Calculated properties

With HSE06, we obtain for Ba2O6SnTi (P4/mmm) a unit cell volume (10 atoms) of 132.9 Å³.

Calculations on Hg5Te8Tl2 (I-4m2) with r²SCAN+rVV10 yield a unit-cell volume of 1061 Å³ and a number of atoms in the cell of 30.

Calculations on Cd2SSe (I4_1/amd) with HSE06 yield a volume of the unit cell of 346.1 Å³ and a number of formula units Z of 4.

With BEEF-vdW, we obtain for MgSc2Ni (P4/mmm) a unit cell volume (4 atoms) of 79.52 Å³.